First-principles data

Heusler Ru2MnSi | r²SCAN | log moment slope with log volume: 0.74 | hydrostatic bulk modulus: 257 GPa
monoclinic Rh3Pd2B2 in C2/m, no. 12 | r²SCAN | log moment slope with log volume: 10.2 | hydrostatic bulk modulus: 213 GPa
hexagonal Sc6RuGe2 in P-62m, no. 189 | r²SCAN | log moment slope with log volume: -0.14 | hydrostatic bulk modulus: 88.9 GPa
rhombohedral MnIn4SnS8 in R3m, no. 160 | r²SCAN | log moment slope with log volume: 0.03 | hydrostatic bulk modulus: 60.1 GPa
cubic NbMn4Ir in F-43m, no. 216 | r²SCAN | log moment slope with log volume: 1.87 | hydrostatic bulk modulus: 105 GPa
orthorhombic V12IrSn3 in Pmmm, no. 47 | r²SCAN | log moment slope with log volume: 7.54 | hydrostatic bulk modulus: 143 GPa
monoclinic Cr2Ni5Rh2 in C2/m, no. 12 | r²SCAN | log moment slope with log volume: 2.45 | hydrostatic bulk modulus: 199 GPa
TiMn3Ga2C2 in P3m1 | r²SCAN | log moment slope with log volume: 0.81 | hydrostatic bulk modulus: 159 GPa
tetragonal Sr2CuMnO3S in P4/nmm, no. 129 | r²SCAN | log moment slope with log volume: 0.22 | hydrostatic bulk modulus: 99.6 GPa
RuIrS4 in P21/c | r²SCAN | log moment slope with log volume: 4.60 | hydrostatic bulk modulus: 179 GPa
orthorhombic PtIrO4 in Cmmm, no. 65 | r²SCAN | log moment slope with log volume: 1.24 | hydrostatic bulk modulus: 265 GPa
monoclinic Ba2Sr8Mg in C2/m, no. 12 | r²SCAN | log moment slope with log volume: 0.52 | hydrostatic bulk modulus: 11.8 GPa
Rb4LiZn3F12 in Im-3m | r²SCAN | log moment slope with log volume: 0.08 | hydrostatic bulk modulus: 61.3 GPa
tetragonal Ti2Ge in P4/nmm, no. 129 | r²SCAN | log moment slope with log volume: 2.01 | hydrostatic bulk modulus: 129 GPa
cubic Pr4MgCo in F-43m, no. 216 | r²SCAN (remark: 4f moments left out) | log moment slope with log volume: 7.66 | hydrostatic bulk modulus: 38.0 GPa
VCr2Si6 in C222 | r²SCAN | log moment slope with log volume: 1.89 | hydrostatic bulk modulus: 202 GPa